compound; space group; system; theory; remark; result
Ge (germanium); -; P_Ge-B_Ge associate; hybrid DFT (HSE06); -; "binding energy of the complex (EF at the VBM, energy cost of separating the pair) 0.20 eV; binding energy of the complex (EF at midgap, energy cost of separating the pair) 0.20 eV; binding energy of the complex (EF at the CBM, energy cost of separating the pair) 0.20 eV; binding energy of the complex (neutral defects, energy cost of separating the pair) 0.95 eV"
GaN (gallium mononitride); -; Ga_i-C_N associate; hybrid DFT (HSE06); -; "binding energy of the complex (EF at midgap, energy cost of separating the pair) 2.22 eV; binding energy of the complex (EF at the CBM, energy cost of separating the pair) 1.30 eV; binding energy of the complex (neutral defects, energy cost of separating the pair) 3.71 eV"
ordered Hf0.5Zr0.5O2; Pc; Mg_Hf-F_O associate, an ordered alloy; DFT (r2SCAN); "the host may rearrange around F_O–Mg_Hf(+1); the host may rearrange around Mg_Hf(0)"; binding energy of the complex ((F_O–Mg_Hf)⁺¹ from F_O⁺¹ + Mg_Hf⁰, energy cost of separating the pair) 1.22 eV
monoclinic zirconium(IV) oxide; -; H_i-Mg_Zr associate; DFT (r2SCAN); -; "binding energy of the complex ((Mg_Zr–H_i)⁻¹ from Mg_Zr⁻² + H_i⁺¹, energy cost of separating the pair) 0.93 eV; binding energy of the complex ((Mg_Zr–H_i)⁻³ from Mg_Zr⁻² + H_i⁻¹, energy cost of separating the pair) -0.20 eV"
beta-Ga2O3; C2/m; interstitial H next to interstitial O; hybrid DFT (HSE06); -; "binding energy of the complex ((H_i–O_i)⁺² from H_i⁺¹ + O_i⁺¹, energy cost of separating the pair) -0.24 eV; binding energy of the complex ((H_i–O_i)⁺¹ from H_i⁺¹ + O_i⁰, energy cost of separating the pair) 0.32 eV; binding energy of the complex ((H_i–O_i)⁻¹ from H_i⁺¹ + O_i⁻², energy cost of separating the pair) 1.79 eV"
alpha-quartz SiO2; P3221; S on O's site next to interstitial K; hybrid DFT (HSE06); S_O–K_i(+1) is lower with its parts further apart; binding energy of the complex (EF at midgap, energy cost of separating the pair) 0.01 eV
beta-trisilicon tetranitride; -; V_N-Ti_Si associate; PBE0; -; "binding energy of the complex ((Ti_Si–V_N)⁺³ from Ti_Si⁰ + V_N⁺³, energy cost of separating the pair) 0.52 eV; binding energy of the complex ((Ti_Si–V_N)⁺¹ from Ti_Si⁰ + V_N⁺¹, energy cost of separating the pair) 1.00 eV; binding energy of the complex ((Ti_Si–V_N)⁰ from Ti_Si⁰ + V_N⁰, energy cost of separating the pair) 1.98 eV; binding energy of the complex ((Ti_Si–V_N)⁻¹ from Ti_Si⁰ + V_N⁻¹, energy cost of separating the pair) 2.16 eV; binding energy of the complex ((Ti_Si–V_N)⁻² from Ti_Si⁻¹ + V_N⁻¹, energy cost of separating the pair) 1.82 eV; binding energy of the complex ((Ti_Si–V_N)⁻³ from Ti_Si⁻¹ + V_N⁻², energy cost of separating the pair) 1.31 eV"
diamond cubic Si; Fd-3m; B on Si's site next to interstitial F; hybrid DFT (HSE06); -; binding energy of the complex ((B_Si–F_i)⁰ from B_Si⁻¹ + F_i⁺¹, energy cost of separating the pair) 0.64 eV
sapphire (aluminum(III) oxide); -; H_i-V_Al associate; PBE0; "the host may rearrange around v_Al–H_i(-4); v_Al–H_i(-4) may not be converged; v_Al can rearrange into a lower defect"; binding energy of the complex ((V_Al–H_i)⁻⁴ from V_Al⁻³ + H_i⁻¹, energy cost of separating the pair) -0.74 eV
4H-carborundum; P63mc; S_C-As_Si associate; hybrid DFT (HSE06); -; "binding energy of the complex ((As_Si–S_C)⁺³ from As_Si⁺¹ + S_C⁺², energy cost of separating the pair) -1.51 eV; binding energy of the complex ((As_Si–S_C)⁺² from As_Si⁺¹ + S_C⁺¹, energy cost of separating the pair) -0.30 eV; binding energy of the complex ((As_Si–S_C)⁺¹ from As_Si⁺¹ + S_C⁰, energy cost of separating the pair) 1.03 eV"
bixbyite In2O3; Ia-3; C on O's site next to interstitial F; hybrid DFT (HSE06); "C_O–F_i(+2) can rearrange into a lower defect; the host may rearrange around C_O(+4); F_i can rearrange into a lower defect"; binding energy of the complex ((C_O–F_i)⁺² from C_O⁺⁴ + F_i⁻¹ + e⁻, energy cost of separating the pair) 1.63 eV
HfO2 (hafnium(IV) oxide); Pca21; La_Hf-F_O associate; DFT (r2SCAN); "the host may rearrange around F_O–La_Hf(+2); the host may rearrange around La_Hf(+1)"; binding energy of the complex ((F_O–La_Hf)⁺² from F_O⁺¹ + La_Hf⁺¹, energy cost of separating the pair) 0.10 eV